Calculated properties

[r²SCAN shifted to the HSE06 gap + SOC] PbY2O4 (Fd-3m): absorption threshold for vertical transitions at α = 10 μm⁻¹ = 3.71 eV, linear absorption coefficient (direct transitions, 589 nm) = 0.00 per μm, ideal PCE at 0.5 μm absorber thickness (direct transitions only) = 0.5 %